Compound	Symmetry	System	Method	Result	experiment
bcc Sb	-	-	r²SCAN+rVV10	formation energy per atom 0.32 eV/atom	Sb (amorphous, IV, explosive): formation enthalpy = 2.54 kcal/mol (298 K, relative to crystalline Sb III)
NdCrS3	Pnma, #62	-	r2SCAN meta-GGA	electron density-of-states effective mass 0.53 m0; effective density of states at the conduction band edge at 300 K 9.6e+18 per cm³; separation between the lowest conduction band and the next one of the same spin 0.40 eV; hole mass 0.57 m0; hole DOS effective mass 0.72 m0; 300 K effective density of valence-band states NV 1.5e+19 per cm³	-
Rb2UBr2Cl4	C2/m, #12	-	r²SCAN+U	magnitude of the U spin magnetic moment with spin-orbit coupling 1.77 μB; total spin magnetic moment with spin-orbit coupling 1.90 μB per formula unit	-
Ba2SrS3	Immm, #71	p-type conduction	r²SCAN + spin-orbit coupling	thermopower S with 1e+18 carriers/cm³ at 300 K 590 uV/K; thermopower S with 1e+19 carriers/cm³ at 300 K 394 uV/K; thermopower S with 1e+20 carriers/cm³ at 300 K 218 uV/K; thermopower S with 1e+21 carriers/cm³ at 300 K 114 uV/K	-
NaY(PO4)F	C2/m	Zr on Y's site	r²SCAN with HSE06 band edges	ZPL (h⁺ capture at q = 0) 5.39 eV; relaxation energy for hole capture in charge state 0 1.16 eV; average phonon energy for hole capture in charge state 0 86 meV; lower bound to the Huang-Rhys S factor for hole capture at a centre in charge state 0 13.4; classical barrier height Eb for nonradiative h⁺ capture at q = 0 3.86 eV; emission maximum assuming radiative hole capture by a center of charge 0 4.23 eV	-
Mg2ScNbN4	P2/m, #10	p-type conduction	HSE06 + spin-orbit coupling	thermopower S with 1e+18 carriers/cm³ at 300 K 480 uV/K; thermopower S with 1e+19 carriers/cm³ at 300 K 290 uV/K; thermopower S with 1e+20 carriers/cm³ at 300 K 147 uV/K; thermopower S with 1e+21 carriers/cm³ at 300 K 72 uV/K	-
Sr2CuGa3	Fmmm, #69	(1 1 0) slab	r2SCAN meta-GGA	surface energy γ 0.81 J m-2	-
Na8UO6	R-3, #148	calculated at 300 K	r²SCAN+rVV10	κ-weighted median phonon group velocity for transport along the least conductive direction 2.0 km s⁻¹; median lifetime of heat-carrying phonons along the direction of lowest thermal conductivity 52 ps	-